Calculated properties

Ga1 Ru1 (Immm); optB88-vdW; cell volume 118.4 Å³; number of atoms in the cell 8
ordered Sc0.25Ga0.25Al0.5N (C2/m); DFT (r2SCAN); cell volume (16 atoms) 149.8 Å³
PdTa2Te6 (C2/m); rVV10; cell volume 512.6 Å³; number of formula units Z 2; volume per atom 28.48 Å³
Cl1 Li1 N1 Ta1 (P-6m2); DFT-PBEsol; cell volume 106.1 Å³; number of atoms in the cell 8
TiRuWN3 (P-6); MS-B86bl; cell volume (Z = 1) 59.46 Å³
Hg6PBi (P-6m2); DFT (LDA) (remark: doubtful: it relaxed to a cell whose proportions differ from the given one's by over 8%); cell volume 167.1 Å³; number of atoms in the cell 8
Ni1 Ti1 Zn2 (Fm-3m); DFT-PBEsol; cell volume (16 atoms) 206.3 Å³; volume per atom 12.89 Å³
1T-ZrTe2 (P-3m1); DFT (LDA); cell volume (Z = 1) 83.04 Å³; volume per atom 27.68 Å³